Computed values

Crystal; Symmetry; Theory; Result
CsNS; Amm2; LDA; unit cell volume (Z = 2) 140.6 Å³
SrIr2B2; Fddd; r²SCAN; "volume of the unit cell 611.6 Å³; number of formula units Z 8"
Ba2Ca2Al3Si3; Amm2; PBE; volume of the conventional unit cell (20 atoms) 541.8 Å³
HfZrAs2S2; Imm2; PBEsol; "conventional cell volume 221.3 Å³; number of formula units Z 2"
KN3; R-3m; PBEsol; "unit cell volume (hexagonal axes) 240.1 Å³; number of atoms in the cell 12; volume per atom 20.01 Å³"
CuAgAu2Ga4O8; C2/m; r²SCAN; conventional cell volume (Z = 2) 375.0 Å³
GeGa2Te4; I-4m2; PBEsol; unit cell volume (Z = 2) 369.9 Å³
cubic SrVO3; -; r²SCAN; "unit cell volume 56.65 Å³; number of formula units Z 1"
CaMg5Ge2O2; Imm2; MACE-MPA-0 (machine-learned potential); "unit cell volume 334.1 Å³; number of atoms in the cell 20"
BiSbSe3; Cc; WC; "volume of the conventional unit cell 533.6 Å³; number of atoms in the cell 20"
RuIr; P4/mmm; PBEsol; "volume of the unit cell 27.38 Å³; number of atoms in the cell 2"
HgZn3Te4; P3m1; PET-OMat-S+D3(BJ) (machine-learned potential); "volume of the conventional unit cell 238.9 Å³; number of formula units Z 1"